Within r²SCAN+rVV10, Cs3Tb3PuS8 (R-3m) is found to have a net moment without 4f moments of 4 μB per formula unit and a magnetisation without 4f moments of 0.10 T.